When orthorhombic BaICl (Pnma, no. 62) is calculated with the Wannier-Mott model (on r2SCAN's masses and permittivity), the Wannier-Mott exciton radius is 5.8 Å and the excitonic binding energy E_B from the Mott–Wannier model is 0.335 eV.